DFT results

When BaGaSi5 [No. 62] is calculated with PBEsol, the total magnetic moment per formula unit is 0.00 μB. We ran r²SCAN on CeTeO5 [No. 15] and found that its total magnetic moment per formula unit is 0.00 μB. We ran PBE on ThSiS [No. 129] and found that its total magnetic moment per formula unit is 0.00 μB. When BeCr2O4 [Pnma] is calculated with r2SCAN+U, the total magnetic moment per formula unit is 0.00 μB. When Sr4ZrTi3O12 [No. 47] is calculated with HSE06, the total magnetic moment per formula unit is 0.00 μB. When Ni6InTe2 [I4mm] is calculated with r²SCAN (remark: the magnetic order is undecided), the total magnetic moment per formula unit is 0.00 μB. When Pt2B [No. 194] is calculated with HSE06, the total magnetic moment per formula unit is 0.2 μB. We ran r2SCAN+rVV10 on BiFeB2O6 [No. 148] (remark: not the ground state) and found that its total magnetic moment per formula unit is 5.0 μB. We ran r²SCAN on Mo3Sn [No. 129] and found that its total magnetic moment per formula unit is 0.00 μB. When BaCa2LaRh [P4/mmm] is calculated with r²SCAN, the total magnetic moment per formula unit is 0.51 μB. We ran r2SCAN0 on BaCdF4 [Cmc21] and found that its total magnetic moment per formula unit is 0.00 μB. We ran r²SCAN on MnFe6B2 [Immm] and found that its total magnetic moment per formula unit is 17.76 μB.